Calculated properties

Crystal & Space group & System & Method & Remark & Result \\
\hline
MnRuRhZn & F$\bar{4}$3m, #216 & - & r2SCAN & - & mean Mn Bader volume 10.0 Å³; mean Ru Bader volume 16.3 Å³; mean Rh Bader volume 16.3 Å³; mean Zn Bader volume 10.5 Å³ \\
Sr$_2$Pd$_3$InSb$_4$ & P$\bar{4}$m2, #115 & - & r²SCAN+rVV10 & - & per-atom electron population of the occupied Pd(4d) states 9.5; normalized first moment of the occupied Pd 4d projected density of states about E$_F$ -3.24 eV; per-atom electron population of the occupied In(5s) states 1.1; normalized first moment of the occupied In 5s projected density of states about E$_F$ -6.70 eV; per-atom electron population of the occupied In(5p) states 2.1; per-atom electron population of the occupied Sb(5s) states 1.6 \\
ordered Hf$_{0.5}$Zr$_{0.5}$Al$_2$ & F$\bar{4}$3m, #216 & - & LDA & - & enthalpy of formation -0.50 eV per atom \\
cubic Nb$_3$Sn(111)/trigonal Ge$_2$Sb$_2$Te$_5$(0001) & - & - & r²SCAN+rVV10 with HSE06 band edges & this method failed a lab check: a barrier's change between two metals on one substrate & n-SBH -0.185 eV; p-SBH 0.518 eV \\
Mg$_2$Ag$_4$Zn & Cmmm, #65 & - & r2SCAN & - & closest Ag–Zn contact distance 2.70 Å; closest Mg–Ag contact distance 2.82 Å \\
Ni$_5$Si (131) & Cmmm, #65 & outermost layer Ni$_5$Si, subsurface Ni$_5$Si & r2SCAN & - & m$_{loc}$ of the uppermost Ni sites 0.54 Bohr magnetons \\
Y$_8$Pt$_3$Te$_4$S & R$\bar{3}$m, #166 & - & r²SCAN+rVV10 & - & bare conduction-electron plasma energy E$_p$ 2.09 eV; lowest bare plasma energy over all polarisations 1.79 eV; energy of the lowest-lying plasmon 14.68 eV; absorptance averaged over the solar spectrum in the opaque limit 60 %; fraction of daylight transmitted by a 10-nm-thick film 59 %; width of the photon-energy range with hyperbolic dispersion 0.00 eV \\
Sc$_2$InN & P6$_3$/mmc, #194 & - & r2SCAN & - & highest phonon energy ħω_max 61 meV \\
Co$_4$Ni & P6$_3$/mmc, #194 & - & PBEsol+DMFT at 600 K with a fixed double counting, paramagnetic & - & DMFT spectral gap in the paramagnetic state 0.0 eV; mass enhancement m*/m from DFT+DMFT 2.24; DMFT-calculated electronic heat capacity coefficient per f.u. 100.0 mJ/(mol K²); maximum DMFT instantaneous local moment √⟨m_z²⟩ 1.64 Bohr magnetons; largest long-lived local moment along one axis in paramagnetic DMFT 0.88 Bohr magnetons \\
AlSiP3 & Pnma & Se on P's site, site 4c at 0.11 0.25 0.09 & DD-RSH-CAM & - & E(+/0) - E$_{VBM}$ 0.77 eV; E$_{CBM}$ - E(+/0) 0.01 eV \\
cesium zinc phosphide CsZn₄P₃ & R3̄m, no. 166 & - & PBEsol & - & enthalpy of formation -0.28 eV per atom \\
LaCoNiGe$_2$ & I$\bar{4}$m2, #119 & - & r²SCAN with spin–orbit coupling & - & spin-only magnetisation 0.22 T \\